When monoclinic AcLaNa₂O₄ (P2₁/m) is calculated with DFT-r2SCAN, the conventional cell volume (Z = 2) is 272.6 Å³.
We ran DFT-r2SCAN on rhombohedral Hf₂SSb (R3m) and found that its conventional cell volume (hexagonal axes) is 241.7 Å³ and its number of atoms in the cell is 12.
We ran DFT-r2SCAN on tetragonal Ag₂SrZn₂ (P4/nmm) and found that its conventional cell volume (Z = 2) is 217.0 Å³.
When orthorhombic Mg₂Te₃Zn (Immm) is calculated with SevenNet-0 (machine-learned potential), the conventional cell volume is 310.4 Å³ and the number of formula units Z is 2.
When Pd14AuGe (Amm2) is calculated with DFT-r2SCAN, the conventional cell volume (Z = 2) is 482.9 Å³.
When tetragonal HfRu₆Ta (P4/mmm) is calculated with PET-OMAD-S (machine-learned potential), the conventional cell volume is 116.5 Å³ and the number of formula units Z is 1.
We ran HSEsol+SOC on trigonal Lu₃N₂ (P3̄m1) and found that its conventional cell volume is 80.93 Å³ and its number of formula units Z is 1.
We ran DFT-PBEsol on SrCaIr3O8 (R3m) and found that its conventional cell volume (hexagonal axes, Z = 3) is 521.0 Å³.